{"formula": "NaAgCo2O3", "sg": "C2/c", "xc": "PBE+U", "net moment [μB/formula unit]": 0.00}
{"formula": "Co3PtAl4", "sg": "R3, no. 146", "xc": "DFT-r2SCAN", "remark": "another spin order may be lower", "total magnetization [μB per formula unit]": 2.45}
{"formula": "La4Zn2O", "sg": "I4/mmm, no. 139", "xc": "r2SCAN+rVV10", "net moment [μB/formula unit]": 0.00}
{"formula": "Li4PdO3", "sg": "Pmmm, no. 47", "xc": "DFT-r2SCAN", "total spin moment [μB per formula unit]": 0.00}
{"formula": "PrSn2", "sg": "Cmmm, no. 65", "xc": "DFT-r2SCAN", "remark": "4f moments left out", "total magnetization [μB per formula unit]": 0.00}
{"formula": "Co2PtCu4", "sg": "P1, no. 1", "xc": "DFT-r2SCAN", "remark": "another spin order may be lower", "net moment [μB/formula unit]": 3.91}
{"formula": "LiScW2O8", "sg": "P2", "xc": "DFT-r2SCAN", "net moment per formula unit [μB]": 0.00}
{"formula": "Ba5Cu2", "sg": "C2/c", "xc": "DFT-r2SCAN", "net magnetic moment [μB per formula unit]": 0.8}
{"formula": "Ba2Ti2Te5", "sg": "P2/c", "xc": "DFT-r2SCAN", "remark": "the magnetic order is undecided", "total magnetic moment per formula unit [μB]": 1.99}
{"formula": "YInP2", "sg": "P3m1", "xc": "r2SCAN+rVV10", "total spin moment per formula unit [μB]": 0.00}
{"formula": "E-phase TiNiSi", "xc": "DFT-PBEsol", "total spin moment [μB per formula unit]": 0.00}
{"formula": "K2TlTe6", "sg": "I4/mmm, no. 139", "xc": "r2SCAN+rVV10", "total spin moment per formula unit [μB]": 0.00}
{"formula": "In4Se5", "sg": "I4/m, no. 87", "xc": "DFT-r2SCAN", "total spin moment per formula unit [μB]": 0.00}
{"formula": "Mg2CrBiO6", "sg": "Cmcm", "xc": "DFT-r2SCAN", "net magnetic moment [μB per formula unit]": 1.0}
{"formula": "FeB3O6", "sg": "P63/mmc", "xc": "r2SCAN+U", "net magnetic moment [μB/formula unit]": 0.00}
{"formula": "UAu2Al2", "sg": "P4/nmm, no. 129", "xc": "DFT-r2SCAN", "magnetic moment [μB per formula unit]": 0.00}
{"formula": "Y2TeS2", "sg": "Immm", "xc": "DFT-HSE06", "total magnetic moment per formula unit [μ_B]": 0.00}
{"formula": "Ba2FeSnO6", "sg": "Cmmm, no. 65", "xc": "DFT-PBE", "remark": "another spin order may be lower", "net magnetic moment [μB/formula unit]": 3.86}
{"formula": "Cs3GdSc2O6", "sg": "P6_3/mcm, no. 193", "xc": "r2SCANh", "remark": "the magnetic order is undecided", "total spin moment per formula unit [μB]": 7.00}
{"formula": "ScFeAsTe", "sg": "P3m1, no. 156", "xc": "DFT-r2SCAN", "net magnetic moment [μB/formula unit]": 0.00}
{"formula": "Ti4InAlC2", "sg": "P-6m2, no. 187", "xc": "DFT-r2SCAN", "total magnetic moment per formula unit [μ_B]": 0.00}
{"formula": "LaTiO2N", "sg": "P2_12_12_1, no. 19", "xc": "HSE06+D3", "magnetic moment [μB/formula unit]": 0.00}
{"formula": "Rb4FeTeCl12", "sg": "P4/mmm, no. 123", "xc": "r2SCAN+U+rVV10", "total spin moment [μB/formula unit]": 4.04}
{"formula": "AcOCl", "sg": "P4/nmm, no. 129", "xc": "rev-vdW-DF2", "total magnetization [μB per formula unit]": 0.00}
{"formula": "Bi2CoO3(SO4)", "sg": "Pbcm, no. 57", "xc": "r2SCAN+U+rVV10", "magnetic moment [μB/formula unit]": 0.00}
{"formula": "KNb(AsO4)2", "sg": "Pnma", "xc": "r2SCAN+rVV10", "total magnetic moment per formula unit [μ_B]": 0.00}
{"formula": "NbV6W2", "sg": "P-1, no. 2", "xc": "DFT-r2SCAN", "total spin moment [μB per formula unit]": 0.00}
{"formula": "hexagonal Gd2O3", "xc": "PBEsol+SOC", "remark": "other calculations of this phase find no net moment", "magnetic moment [μB/formula unit]": 13.91}
{"formula": "Pb3Te2Se", "sg": "P-3m1, no. 164", "xc": "r2SCAN+rVV10", "magnetic moment per formula unit [μB]": 0.00}
{"formula": "SrGa2Se4", "sg": "I422", "xc": "r2SCAN+rVV10", "magnetic moment [μB per formula unit]": 0.00}
{"formula": "InHBr2", "sg": "Immm, no. 71", "xc": "DFT-r2SCAN", "total magnetic moment [μB/formula unit]": 0.00}
{"formula": "alpha-WB", "sg": "I4_1/amd, no. 141", "xc": "DFT-r2SCAN", "magnetic moment [μB/formula unit]": 0.00}